r2SCAN+U+rVV10 gives Cs3Cu2Cl7 (Ccce) a unit cell volume (Z = 4) of 1364 Å³.

r2SCAN+U gives NiFe<sub>5</sub>O<sub>8</sub> (Cm) a unit cell volume of 303.8 Å³ and a number of formula units Z of 2.